Compound	Space group	Method	Remark	Result
Cu2Ga2Se3S	C2	HSE06	-	total magnetic moment 0.00 μB/formula unit
rhombohedral CaRu3O12 (calcium ruthenium oxide)	R3c	r²SCAN	-	net moment 2.00 μB/formula unit
Cr2AlC MAX phase	P63/mmc	LDA	-	total spin moment 0.00 μB per formula unit
monoclinic intermetallic ScZr2Ni2	C2/m	r²SCAN	-	net magnetic moment per f.u. 0.00 μ_B
AcAl4	Imma	r²SCAN	-	magnetic moment per formula unit 0.00 μB
rhombohedral Na5O2Cl	R3m	r²SCAN+rVV10	-	magnetic moment 0.00 μB per formula unit
PbNiF6	R-3	r²SCAN	-	total spin moment 0.00 μB/formula unit
tetragonal intermetallic YNi3	P-4m2	r²SCAN	-	total magnetic moment per formula unit 0.62 μB
Cr7Ge	P4/mmm	r²SCAN	-	total magnetic moment 2.0 μB per formula unit
tetragonal V3MoN4 (vanadium molybdenum nitride)	P-4m2	r²SCAN	-	net magnetic moment 0.00 μB per formula unit
antiperovskite ZnCo3C	-	PBE	other calculations of this phase find no net moment	magnetic moment 1.06 μB/formula unit
cubic intermetallic CoPd3	Pm-3m	rSCAN	-	total spin moment per formula unit 3.31 μB
hexagonal Ir6Sn5B2 (iridium tin boride)	P-62m	r²SCAN	-	net moment per formula unit 0.00 μB
monoclinic ZrSeS2	P2_1/m	rev-vdW-DF2	-	total spin moment 0.00 μB per formula unit
tetragonal KO3 (potassium oxide)	I4/mcm	r²SCAN	-	total spin moment 0.00 μB per formula unit
monoclinic Mn7C (manganese carbide)	C2/m	r²SCAN	-	net magnetic moment 0.00 μB/formula unit
monoclinic FeVO4 (iron vanadium oxide)	P2/c	PBE	-	total spin moment 0.00 μB per formula unit
rhombohedral intermetallic Fe6Co	R-3m	r²SCAN	-	magnetic moment 17.52 μB/formula unit
tetragonal Ba2MnIn2O6 (barium manganese indium oxide)	I4/mmm	r²SCAN	another spin order may be lower	net moment per formula unit 4.32 μB
tetragonal SrLaAlO4 (strontium lanthanum aluminum oxide)	I4mm	r²SCAN	-	net magnetic moment 0.00 μB per formula unit
tetragonal intermetallic Pt3CuAl8	I4/mmm	LDA	-	total spin moment 0.00 μB/formula unit
half-Heusler CePtBi	-	r²SCAN	-	total magnetic moment 0.00 μB/formula unit
orthorhombic La5Bi4Se (lanthanum bismuth selenide)	Immm	PBEsol	-	net magnetic moment 0.00 μB per formula unit
tetragonal Rb3Hg2Cl7 (rubidium mercury chloride)	I4/mmm	r²SCAN	-	magnetic moment 0.00 μB/formula unit
rhombohedral Sr3ScCrO6 (strontium scandium chromium oxide)	R-3c	PBE+U	-	net magnetic moment 0.00 μB/formula unit
monoclinic Bi3Fe2CoO9 (bismuth iron cobalt oxide)	C2/m	PBE+U	-	magnetic moment 0.00 μB/formula unit
monoclinic SbTeSe	C2/m	r²SCAN+rVV10	-	net magnetic moment 0.00 μB/formula unit
PdAlSn	F-43m	r²SCAN	-	magnetic moment 0.00 μB per formula unit
Tl2TeS2	Cmc21	r²SCAN+rVV10	-	net magnetic moment 0.00 μB per formula unit
monoclinic CsAlH5As3O12	Cc	r²SCAN	-	magnetic moment 0.00 μB/formula unit
trigonal Ga4SiAs4	P31m	r²SCAN	-	total magnetic moment per formula unit 0.00 μB
monoclinic SrBiFe3O7 (strontium bismuth iron oxide)	P2_1	r²SCAN+U	-	magnetic moment 0.00 μB/formula unit